- magnesium rhodium phosphide Mg4Rh7P6 (space group Im-3m): r2SCAN+rVV10 total magnetization per formula unit 0.00 Bohr magnetons
- La2Fe3Ni (space group R-3m): r²SCAN total magnetization per formula unit 0.00 Bohr magnetons
- intermetallic Co2ZnAl3 (space group P4/mmm): r2SCAN+rVV10 (remark: other calculations of this phase find no net moment) total magnetization per formula unit 1.21 Bohr magnetons
- MgV2F6 (space group P21): r2SCAN+U total magnetization per formula unit 0.00 Bohr magnetons
- AgNpI6 (space group C2/m): r2SCAN+rVV10 total magnetization per formula unit 0.00 Bohr magnetons
- delta-UGd6O12: r²SCAN (remark: other calculations of this phase find no net moment) total magnetization per formula unit 42.00 Bohr magnetons
- intermetallic RuIr2Co (space group C2/m): TPSS (remark: another spin order may be lower) total magnetization per formula unit 1.40 Bohr magnetons
- intermetallic V2GaAl5 (space group P4/mmm): r²SCAN total magnetization per formula unit 0.00 Bohr magnetons